DFT results

[Meep, on r2SCAN] tetragonal Pd5GaSe (P4/mmm): extinction ratio of the wire-grid polarizer at 193 nm = 22.3 dB, transmittance of the wire-grid polarizer at 193 nm = 27 %